Task: estimate the r²SCAN result for orthorhombic UB2C.
Answer: DOS at EF with SOC 0.53 per eV per atom

Q: What does r²SCAN give for hexagonal Mn2 Te3 [P63/mcm, #193]?
A: The DOS at EF with SOC is 0.33 per eV per atom.

Q: What does r²SCAN give for tetragonal Al2 Hf1 [I41/amd, #141]?
A: The DOS at EF with SOC is 0.25 per eV per atom and the cohesive energy per atom with spin-orbit coupling (SOC) is 4.88 eV per atom.

Task: estimate the r²SCAN result for monoclinic Ca8 Cu1 Ir2 [Cm, #8].
Answer: DOS at EF with SOC 0.46 per eV per atom and cohesive energy per atom with spin-orbit coupling (SOC) 3.20 eV per atom

Q: What does r²SCAN give for Zr4Ir12B15 [P-1]?
A: The DOS at EF with SOC is 0.18 per eV per atom and the cohesive energy per atom with spin-orbit coupling (SOC) is 6.76 eV per atom.

Task: estimate the r2SCAN+rVV10 result for Y3Bi2P [P-3m1].
Answer: DOS at EF with SOC 0.20 per eV per atom

Task: estimate the r²SCAN result for AcPtAl2Ge [I4mm].
Answer: DOS at EF with SOC 0.27 per eV per atom

Task: estimate the r²SCAN result for orthorhombic Au4 Ca1 Si1 [Cmcm, #63].
Answer: DOS at EF with SOC 0.38 per eV per atom

Task: estimate the r²SCAN result for orthorhombic Hf1 Sc3 Zr4 [Pmm2, #25].
Answer: DOS at EF with SOC 1.10 per eV per atom and cohesive energy per atom with spin-orbit coupling (SOC) 5.00 eV per atom

Task: estimate the r2SCAN+rVV10 result for FeZrTe2 [Pmna].
Answer: DOS at EF with SOC 0.48 per eV per atom

Q: What does r²SCAN give for tetragonal Hf3 Ni12 Ta1 [P4/mmm, #123]?
A: The DOS at EF with SOC is 0.61 per eV per atom and the cohesive energy per atom with spin-orbit coupling (SOC) is 5.42 eV per atom.

Q: What does r²SCAN give for monoclinic Au1 H4 Pd5 [C2/m, #12]?
A: The DOS at EF with SOC is 0.24 per eV per atom.